| compound | symmetry | theory | result |
|---|---|---|---|
| rhombohedral CdAlSbSe | #160 | r2SCAN+rVV10 | unit-cell volume (hexagonal axes, 12 atoms) 343.6 Å³ |
| CaSm2S2F4 | I4/mmm | GGA-PBE | unit cell volume (18 atoms) 293.4 Å³ |
| jarosite-type NaV3(SO4)2(OH)6 | - | r2SCAN+U | volume of the unit cell (hexagonal axes) 773.8 Å³; number of atoms in the cell 78 |
| Mn7Pd9 | I4/mmm | r²SCAN | unit-cell volume 472.6 Å³; number of atoms in the cell 32 |
| cubic RuRh3 | #221 | GGA-PBEsol | cell volume 53.82 Å³; number of formula units Z 1; volume per atom 13.46 Å³ |
| tetragonal NaLiSeO4 | #82 | SevenNet-l3i5 (machine-learned potential) | conventional cell volume 220.0 Å³; number of formula units Z 2; volume per atom 15.71 Å³ |
| YNi(SO4)(OH)3 | Pnma | r2SCAN+U | volume of the unit cell 520.0 Å³; number of atoms in the cell 52; volume per atom 10.00 Å³ |
| orthorhombic NaSc(CN2)2 | #60 | r²SCAN | cell volume 405.8 Å³; number of formula units Z 4 |
| Ta2WMo | P4/mmm | GGA-PBEsol | conventional cell volume 65.61 Å³; number of formula units Z 1; volume per atom 16.40 Å³ |
| LiTaRhTl | F-43m | vdW-DF-C09 | unit-cell volume 254.6 Å³; number of atoms in the cell 16; volume per atom 15.91 Å³ |
| rhombohedral Ni2MnRhO6 | #146 | r²SCAN | volume of the unit cell (hexagonal axes) 288.0 Å³; number of formula units Z 3 |
| hexagonal TlNbSe2 | #187 | r²SCAN | cell volume V 92.44 Å³; number of formula units Z 1 |
| MoTe2OF5 | P-1 | r2SCAN+rVV10 | unit cell volume 339.5 Å³; number of formula units Z 2 |
| rhombohedral CsSiBr3 | #160 | r²SCAN | unit cell volume (hexagonal axes, 15 atoms) 546.6 Å³ |
| cubic AlGa3P4 | #215 | GGA-PBE | cell volume V 166.8 Å³; number of formula units Z 1 |
| rock-salt SrTe | #225 | GGA-PBE | conventional cell volume 303.6 Å³; number of atoms in the cell 8 |